Computed values

- Y2Sc3InN6 (Pmm2), neutral Sc-on-Y antisite (site 2 of 2), 24-atom cell: HSE calculated widest gap near the Fermi level 1.511 eV, calculated gap between filled and empty levels 1.511 eV
- NO₃Br (P2₁2₁2₁): rVV10 calculated widest gap near the Fermi level 1.674 eV, calculated gap between filled and empty levels 1.674 eV
- In₅GaSe₄S₂ (P3m1), substitutional P on the S site (site 2 of 2), site fraction 1/6: HSE06+D3(BJ) calculated widest gap near the Fermi level 0.608 eV, calculated gap between filled and empty levels 0.094 eV, net spin moment of the cell 1 μB, largest spin moment on one atom 0.354 μB
- Mg₂HgZnS₄ (P3m1), substitutional In on the Hg site, site fraction 1/4: r2SCAN+D3(BJ) calculated widest gap near the Fermi level 1.739 eV, calculated gap between filled and empty levels 0.000 eV
- WMoSe3Te (Pmm2): DD-RSH-CAM calculated widest gap near the Fermi level 0.981 eV, calculated gap between filled and empty levels 0.981 eV
- Ga4AsSb3 (Cm): HSE calculated widest gap near the Fermi level 0.676 eV, calculated gap between filled and empty levels 0.676 eV; vs expt.: GaAs0.25Sb0.75 (alloy, F-43m): band gap = 0.68 eV (polycrystal, 300 K, optical)
- Hg₂InAlCl₄ (Cm): HLE16 calculated widest gap near the Fermi level 2.112 eV, calculated gap between filled and empty levels 2.112 eV
- ilmenite-type ZnSiO₃ (R-3): DD-RSH-CAM calculated widest gap near the Fermi level 7.836 eV, calculated gap between filled and empty levels 7.836 eV
- Zn₂In₂O₅ (R3m): HISS calculated widest gap near the Fermi level 3.439 eV, calculated gap between filled and empty levels 3.439 eV; vs expt.: Zn2In2O5 (phase not stated): band gap = 2.9 eV (3.6e+20 carriers per cm³)
- CrN₂ (P-6m2): RS-DDH calculated widest gap near the Fermi level 0.605 eV, calculated gap between filled and empty levels 0.605 eV
- Hf₁₆AgAu₁₅In₁₆ (I-43m): HSE calculated widest gap near the Fermi level 0.525 eV, calculated gap between filled and empty levels 0.525 eV
- Cd₈S₂Se₅Te (Cm), substitutional Cl on the S site (site 2 of 2), site fraction 1/4: r2SCAN+rVV10 calculated widest gap near the Fermi level 0.520 eV, calculated gap between filled and empty levels 0.000 eV
- MgAg₂SnSe₄ (I-4), substitutional Cd on the Ag site (site 2 of 2), site fraction 1/8: TASK calculated widest gap near the Fermi level 1.080 eV, calculated gap between filled and empty levels 0.000 eV
- Be₃ZnS₂Se₂ (Cmm2), neutral antisite Se on the Be sublattice (site 2 of 2), 32 atoms per supercell: GW (G0W0 from HSE06) calculated widest gap near the Fermi level 2.584 eV, calculated gap between filled and empty levels 2.584 eV
- BaOsCoO6 (P312), neutral Os interstitial, 27-atom cell: HSE calculated widest gap near the Fermi level 0.474 eV, calculated gap between filled and empty levels 0.474 eV, net spin moment of the cell 1 μB, largest spin moment on one atom 1.555 μB
- wurtzite ZnSe (P63mc), Sn substituting for Se, 1 in 18: DD-PBE0 (remark: doubtful: the run may have ended in a false, metastable or unconverged electronic or spin state) calculated widest gap near the Fermi level 0.609 eV, calculated gap between filled and empty levels 0.000 eV, net spin moment of the cell 0.500 μB, largest spin moment on one atom 0.138 μB; vs expt.: undoped ZnSe (wurtzite, P63mc): band gap = 2.83 eV
- Bi₅SbSe₂Te₇ (P1): HSE06+D3(BJ) calculated widest gap near the Fermi level 0.417 eV, calculated gap between filled and empty levels 0.417 eV
- Cs₃SnPSe₇ (P-1): PBE0 calculated widest gap near the Fermi level 3.059 eV, calculated gap between filled and empty levels 3.059 eV; vs expt.: band gap = 2.09 eV (triclinic)
- cinnabar-type CdTe (P3121), Ca substituting for Cd, 8.33% Ca: HSE calculated widest gap near the Fermi level 1.055 eV, calculated gap between filled and empty levels 1.055 eV; vs expt.: undoped CdTe (zincblende, F-43m): band gap = 1.49 eV (298 K, direct)
- Na₂HSI (P2₁/m): HSE calculated widest gap near the Fermi level 4.486 eV, calculated gap between filled and empty levels 4.486 eV
- In₃Ga₃S₂Se₄ (P3m1), substitutional As on the Se site (site 1 of 4), site fraction 1/12: HSE06+D3(BJ) calculated widest gap near the Fermi level 1.202 eV, calculated gap between filled and empty levels 0.000 eV
- ZnSnPSb (Cc), substitutional Si on the P site, with 25% silicon: HSE calculated widest gap near the Fermi level 0.460 eV, calculated gap between filled and empty levels 0.000 eV
- WMoS₃Se, isolated sheet: HSE calculated widest gap near the Fermi level 2.223 eV, calculated gap between filled and empty levels 2.223 eV
- M-type LuTaO4 (C2/c), Ag substituting for Lu, 12.5% Ag: DD-r2SCANH+SOC calculated widest gap near the Fermi level 4.030 eV, calculated gap between filled and empty levels 2.239 eV